At the r2SCAN level, Sr2SnN2 (Cmce) (at 600 K) (remark: metallic, and in good metals electrons carry most of the heat; the lattice part leaves out scattering by electrons, so may be too high) shows a lattice heat conductivity of 1.9 W/m-K, a lattice thermal conductivity without isotope scattering of 1.9 W/m-K, a polycrystalline lattice thermal conductivity (100 nm grain size) of 1.5 W/m-K, a thermal diffusivity of the lattice of 0.95 mm²/s, an isochoric volumetric heat capacity of 1.98 MJ/(m³ K) and a heat-capacity-weighted anharmonic phonon linewidth as a percentage of frequency of 4.5.